DFT results

crystal; symmetry; method; remark; result
Ni2Si3; I4/mmm, tetragonal; DFT-LDA; -; "cell volume V 115.8 Å³; number of atoms in the cell 10"
Cu4LuO8Y; I-4, tetragonal; DFT (r2SCAN); -; unit cell volume (28 atoms) 299.9 Å³
HNa5Pb2; Immm, orthorhombic; DFT (r2SCAN); -; "cell volume 439.7 Å³; number of formula units Z 2"
AgAlHfPd; P4_2/mmc, tetragonal; DFT (r2SCAN); -; unit-cell volume (8 atoms) 135.3 Å³
Al4CoNiO8; F-43m, cubic; DFT (r2SCAN); not the ground state; cell volume V (56 atoms) 527.8 Å³
Mg2CdSe3; Cc; r2SCAN+rVV10; -; volume of the conventional unit cell (24 atoms) 642.5 Å³
TaNiRh; Ama2; DFT (r2SCAN); -; "conventional cell volume 168.6 Å³; number of atoms in the cell 12; volume per atom 14.05 Å³"
Nb5As6; P63/mcm; DFT (PBEsol); -; cell volume (Z = 2) 399.9 Å³